First-principles data

sodium niobium boride (NaNbB4) (P6/mmm, hexagonal)
functional: DFT (r2SCAN)
per-atom electron population of the occupied Nb(4d) states: 3.9
occupied Nb 4d band centre relative to EF: -3.73 eV
per-atom electron population of the occupied B(2p) states: 2.5
occupied B 2p band centre relative to EF: -3.84 eV

B4Ba2O11Sc2 (C2/c, monoclinic)
functional: DFT (r2SCAN)
per-atom electron population of the occupied O(2p) states: 5.0
occupied O 2p band centre relative to the VBM: -2.80 eV

P4SiSnZn2 (I-4, tetragonal)
functional: DFT (r2SCAN)
per-atom electron population of the occupied Zn(3d) states: 10
occupied Zn 3d band centre relative to the VBM: -6.78 eV
per-atom electron population of the occupied Sn(5s) states: 1.2
occupied Sn 5s band centre relative to the VBM: -8.29 eV
per-atom electron population of the occupied Sn(5p) states: 2.2
per-atom electron population of the occupied Si(3p) states: 2.4

Br2H6N2Pb (C2/m, monoclinic)
functional: r²SCAN+rVV10
per-atom electron population of the occupied Pb(6s) states: 2.0
occupied Pb 6s band centre relative to the VBM: -6.04 eV
per-atom electron population of the occupied Pb(6p) states: 1.1
occupied Pb 6p band centre relative to the VBM: -2.54 eV
per-atom electron population of the occupied N(2p) states: 4.3
occupied N 2p band centre relative to the VBM: -5.12 eV

Ag3As2O8 (P2_1/c, monoclinic)
functional: DFT (r2SCAN)
per-atom electron population of the occupied O(2p) states: 5.0
occupied O 2p band centre relative to the VBM: -3.36 eV

YBi2O4F (P4/mmm)
functional: DFT (r2SCAN)
per-atom electron population of the occupied O(2p) states: 5.0
occupied O 2p band centre relative to the VBM: -2.26 eV
per-atom electron population of the occupied F(2p) states: 5.7
occupied F 2p band centre relative to the VBM: -1.80 eV

La2BiO5 (P21/c)
functional: DFT (r2SCAN)
per-atom electron population of the occupied La(5d) states: 1.1
occupied La 5d band centre relative to EF: -3.06 eV
per-atom electron population of the occupied La(4f) states: 0.2
occupied La 4f band centre relative to EF: -2.14 eV
per-atom electron population of the occupied Bi(6s) states: 1.4
occupied Bi 6s band centre relative to EF: -9.06 eV

La2Pt4In3 intermetallic (Cmce, orthorhombic)
functional: DFT (r2SCAN)
per-atom electron population of the occupied La(5d) states: 2.1
occupied La 5d band centre relative to EF: -2.99 eV
per-atom electron population of the occupied La(4f) states: 0.2
occupied La 4f band centre relative to EF: -2.33 eV
per-atom electron population of the occupied Pt(5d) states: 9.0
occupied Pt 5d band centre relative to EF: -3.43 eV

chromium iron nitride (Cr2FeN) (Cmcm, orthorhombic)
functional: DFT (r2SCAN)
per-atom electron population of the occupied Cr(3d) states: 4.8
occupied Cr 3d band centre relative to EF: -2.72 eV
per-atom electron population of the occupied Fe(3d) states: 6.6
occupied Fe 3d band centre relative to EF: -3.31 eV
per-atom electron population of the occupied N(2p) states: 4.2
occupied N 2p band centre relative to EF: -6.04 eV

thallium barium yttrium oxide (TlBa2YO5) (Cmc2_1, orthorhombic)
functional: DFT (r2SCAN)
per-atom electron population of the occupied Tl(6s) states: 0.9
occupied Tl 6s band centre relative to the VBM: -5.22 eV
per-atom electron population of the occupied Tl(6p) states: 0.8
occupied Tl 6p band centre relative to the VBM: -2.56 eV
per-atom electron population of the occupied Ba(5p) states: 5.9
occupied Ba 5p band centre relative to the VBM: -10.51 eV

PdSnAs (F-43m)
functional: DFT (r2SCAN)
per-atom electron population of the occupied As(4s) states: 1.8
occupied As 4s band centre relative to EF: -10.71 eV
per-atom electron population of the occupied As(4p) states: 3.4
occupied As 4p band centre relative to EF: -3.44 eV

AsCo2LaSb (P4/nmm, tetragonal)
functional: DFT (r2SCAN)
per-atom electron population of the occupied Sb(5s) states: 1.5
occupied Sb 5s band centre relative to EF: -10.08 eV
per-atom electron population of the occupied Sb(5p) states: 3.7
occupied Sb 5p band centre relative to EF: -3.57 eV
per-atom electron population of the occupied As(4s) states: 1.5
occupied As 4s band centre relative to EF: -11.57 eV